MS0 predicts that tetragonal PdPtFe2Si2 (space group No. 99) has a unit cell volume of 77.61 Å³, a number of formula units Z of 1 and a volume per atom of 12.93 Å³.
r2SCAN predicts that Cs2NaVO4 (space group P21/m) has a unit cell volume (Z = 2) of 309.9 Å³.
r2SCAN predicts that K22Si10O21 (space group P1) has a cell volume V (53 atoms) of 1073 Å³ and a volume per atom of 20.24 Å³.
PBE predicts that Na3MnO4 (space group Pmn21) has a unit-cell volume (Z = 2) of 242.9 Å³.
r2SCAN predicts that rock-salt NaCl (space group Fm-3m) has a unit-cell volume (8 atoms) of 177.4 Å³.
r2SCAN gives trigonal Tc7Nb11O52 (space group No. 143) a unit cell volume (70 atoms) of 1217 Å³.
r2SCAN gives RuIr2 (space group I4/mmm) a unit-cell volume (Z = 2) of 83.76 Å³ and a volume per atom of 13.96 Å³.
PET-MAD-S 1.6 (machine-learned potential) predicts that AgCuS (space group Cmcm) has a unit cell volume of 216.4 Å³, a number of atoms in the cell of 12 and a volume per atom of 18.03 Å³.